DFT results

Hf₅MoZn₄ [P4/mmm, No. 123] was studied in r²SCAN, where its field gradient Vzz (Mo) equals 11.2 ×10²¹ V/m², its field gradient's asymmetry (Mo) equals 0.00, its quadrupole coupling size (Mo) equals 5.95 MHz and its highest NQR line (Mo) equals 1.78 MHz. TiTc₄Al [Cmmm, No. 65] was studied in r²SCAN, where its nearest neighbours (Tc–Tc) equals 2.61 Å, its nearest neighbours (Tc–Al) equals 2.67 Å and its nearest neighbours (Ti–Tc) equals 2.67 Å. Within r2SCAN with the coupling to phonons, Ba4Nb3O10 [I4/mmm] is found to have a Sommerfeld coefficient γ in r2SCAN, with any correction for spin-orbit coupling of 12.31 mJ/(mol K²). Nb₃Mo₄ [R-3, No. 148] was studied in r²SCAN, where its interband ε2 (3 eV) equals 20 and its interband ε2 (5 eV) equals 21. Within r2SCAN+rVV10 with HSE06 band edges, HfSeS on MoSe2 (remark: this method failed a lab check: barrier for holes) is found to have a hole barrier from the lower sheet into the upper of 0.502 eV. Within r2SCAN with the gap of HSE06, with independent particles, CsTi₂SbO₆ [P-1, No. 2] is found to have a film's extinction coefficient k at 193 nm of 1.05 and a film's refractive index n at 193 nm of 2.16. GeTe [R-3m, No. 166] was studied in r2SCAN+rVV10, where its states at the Fermi level equals 0.034 per eV per atom. BaIr₄Se₈ [C2/m, No. 12] was studied in r²SCAN, where its energy above hull equals 0.0 meV/atom, its cohesive energy equals 4.61 eV/atom, its density equals 9.16 g/cm³ and its formation energy with spin-orbit coupling equals -0.701 eV/atom.